Calculated properties

Within r2SCAN+U, SrMn2F6 (P-31m) is found to have an effective mass of holes in the a–b plane of 6.1 m0.

Within r2SCAN+rVV10, AgAuF5 (C2/c) is found to have a hole mass 5° off [101] of 2.5 m0, a hole effective mass along the b axis of 5.3 m0 and a hole mass 16° off [10−1] of 10 m0.

K2UGeS4 (P2/m) was studied in r2SCAN+rVV10, where its hole effective mass along the b axis equals 0.64 m0.

BaLaCuS3 (Pnma) was studied in r2SCAN meta-GGA, where its hole effective mass along the b axis equals 1.6 m0, its hole effective mass along the a axis equals 2.1 m0 and its m*_h,∥c equals 10 m0.

LaAtBr2 (P21/m) was studied in r2SCAN+rVV10, where its effective mass of holes normal to the (100) plane equals 0.84 m0, its hole effective mass along the b axis equals 2.1 m0 and its m*_h,∥c equals 3.4 m0.

Within r2SCAN meta-GGA, Sr3Pb(CO3)4 (R32) is found to have an effective mass of holes in the a–b plane of 4.2 m0 and a m*_h,∥c of 4.8 m0.

Within r2SCAN meta-GGA, Ca3SiO4Cl2 (P21/c) is found to have a m*_h,∥c of 1.3 m0 and a hole effective mass along the b axis of 4.7 m0.

Within r2SCAN+rVV10, NaHIBr (Cm) is found to have a m* of holes at 11° from the a-axis of 1.1 m0, a hole effective mass along the b axis of 2.1 m0 and a valence-band hole effective mass at an angle of 11° to the reciprocal axis c* of 5.6 m0.

Within r2SCAN+U, RbGaUCl6 (P-31c) is found to have an effective mass of holes in the a–b plane of 3.7 m0.

Within r2SCAN+U, Ca4VF10 (C2/m) is found to have a hole effective mass along the b axis of 7.3 m0 and a hole effective mass along the a axis of 11 m0.

Within r2SCAN meta-GGA, KBi3O4I2 (Amm2) is found to have a hole effective mass along the b axis of 0.73 m0 and a hole effective mass along the a axis of 0.77 m0.

Cs2BaSrF6 (P21/c) was studied in r2SCAN meta-GGA, where its hole mass 8° off [10−1] equals 3.7 m0, its m_h at 27° to the (100) plane normal equals 3.8 m0 and its hole effective mass along the b axis equals 3.8 m0.